DFT results

## Cm₂Cl₅ (No. 15)
DFT (r2SCAN) results
formation energy per atom: -2.40 eV atom⁻¹

## LiGa2AsSe2 (I-4m2)
TASK results
theoretical TASK lowest direct band gap minus fundamental band gap: 0.00 eV

## ScNb₃N₃ (No. 221), spin-orbit: if heavy
r2SCAN with the coupling to phonons results
r2SCAN electronic specific heat coefficient γ, including any spin-orbit correction: 7.91 mJ/(mol K²)

## V2O3 (P21/c)
r2SCAN+U results
m*_DOS (electrons): 13 m0
conduction-band effective DOS at 300 K: 1.2e+21 cm^-3
ΔE to next CB (same spin): 0.00 eV
hole mass: 6.8 m0
m*_DOS,h: 9.8 m0
hole effective density of states (Nv) at 300 K: 7.7e+20 cm^-3

## (111)-oriented pentlandite-type Co₈RhS₈ surface, Rh termination above Co
DFT (r2SCAN) results
WF: 3.96 eV

## Sc2ZnAl (Fm-3m)
DFT (r2SCAN) results
ε2 at 0.5 eV excluding the intraband (Drude) term: 24
ε2 at 0.75 eV excluding the intraband (Drude) term: 5.0
ε2 at 1 eV excluding the intraband (Drude) term: 8.0
ε2 at 1.25 eV excluding the intraband (Drude) term: 16
ε2 at 1.5 eV excluding the intraband (Drude) term: 35
ε2 at 2 eV excluding the intraband (Drude) term: 25

## Mg₂HfZr₄TiN₈ (No. 139)
DFT (r2SCAN) results
bulk modulus B0: 243 GPa

## CsSrBrCl₂ (No. 123)
r2SCAN + spin-orbit coupling results
spin splitting of the valence band: 0.00 meV
spin-splitting parameter α of the valence band: 0.00 eV Å
conduction-band spin splitting: 0.00 meV
conduction-band spin-splitting constant α: 0.00 eV Å

## barium zinc niobium oxide (No. 164)
DFT (r2SCAN) results
theoretical minimum direct band gap: 3.58 eV

## LaPt₂Zn₅ (No. 71)
DFT (r2SCAN) results
free-carrier plasma energy without interband screening: 5.13 eV
lowest of the three principal unscreened plasma energies: 4.18 eV
lowest plasmon energy: 11.75 eV
plasmonic figure of merit −ε′/ε″ at 633 nm: 0.94
solar absorptivity of the opaque material: 29 %
visible light transmittance of a 10 nm film: 28 %

## MgCdSSe (No. 160)
DFT-PBEsol results
formation energy per atom: -0.95 eV atom⁻¹

## BaAuIn2Sn (Imm2)
DFT (r2SCAN) results
maximum ρλ over the transport axes: 33.7 ×10⁻¹⁶ Ω m²

## Y₅ZrRh₆ (No. 71)
DFT (r2SCAN) results
partial DOS of Y 4d states at EF per eV and Y atom: 0.34
partial DOS of Zr 4d states at EF per eV and Zr atom: 0.51
partial DOS of Rh 4d states at EF per eV and Rh atom: 0.52

## Na₂CaO₂ (No. 164)
PET-OMat-S+D3(BJ) (machine-learned potential) results
lowest optical phonon frequency at Γ (imaginary shown as negative): 174.1 cm^-1
mean κ_lat (T = 300 K): 6.717 W/(m K)
lattice contribution to the thermal conductivity normal to the c axis at 300 K: 7.035 W/(m K)
c-axis lattice thermal conductivity at 300 K: 6.081 W/(m K)
lattice thermal conductivity (κxx + κyy + κzz)/3 at 300 K with one isotope per element: 6.740 W/(m K)

## Ca on Si(001)
r2SCAN with HSE06 band edges results
n-type Schottky barrier height: 0.0942 eV
p-type Schottky barrier height: 1.02 eV
expt.: Ca on Si: Schottky barrier for electrons = 0.4 eV (300 K, n-type, highest reported value)

## Nb₃Se₄ (No. 176), Mg at infinite dilution
DFT (r2SCAN) results
remark: it replaces Nb
solution energy at the solubility limit: 0.98 eV
solute misfit volume: 9.0 Å³ per solute atom

## Pd₈GaSn₂ (No. 71)
DFT (r2SCAN) results
mean imaginary dielectric constant ε₂ due to interband transitions at wavelengths of 800 to 2500 nm: 29

## ZnCo₃Fe₈O₁₆ (No. 115)
r2SCAN+U results
theoretical density: 5.20 g/cm^3
E_compound − E_competing phases: 8 meV/atom

## MoRh2Zn (P4/mmm), neutral Zn-on-Mo antisite, 32-atom cell
DFT-PBEsol results
avg. 1NN radial relaxation around the defect (+ outward, − inward): -0.003 angstrom
maximum change in position of a host atom: 0.046 angstrom

## ordered Ge₀.₃₁₂₅Si₀.₆₈₇₅ (No. 1)
r2SCAN shifted to the HSE06 gap results
theoretical blueshift of the absorption onset from the bandgap: 1.35 eV
direct optical absorption onset E_onset at 10 μm⁻¹: 2.92 eV
α at 589 nm (direct transitions only): 0.40 per μm
η_max of an ideal 0.5 μm thick solar cell (direct transitions only): 7.4 %

## hexagonal Ta₂AlC(0001) grown on tetragonal TiAl(101)
r2SCAN+rVV10 results
work of separation: 4.57 J m-2
shortest interfacial contact distance: 2.65 angstrom
CPD: 0.65 eV

## MoMn3Ni12 (P4/mmm)
DFT (r2SCAN) results
highest spin moment in any atom-centred sphere: 3.64 μ_B

## SrCaLa₂Ni (No. 123)
DFT (r2SCAN) results
partial DOS of Sr 4d states at EF per eV and Sr atom: 0.74
partial DOS of Ca 3d states at EF per eV and Ca atom: 0.39
partial DOS of La 5d states at EF per eV and La atom: 1.32
partial DOS of La 4f states at EF per eV and La atom: 0.098
partial DOS of Ni 3d states at EF per eV and Ni atom: 0.18

## NaLi2LuP2 (P-3m1)
DFT (r2SCAN) results
theoretical Eg^dir: 1.880 eV